We ran r²SCAN on WRhPt [Imm2] and found that its unit cell volume (6 atoms) is 88.41 Å³.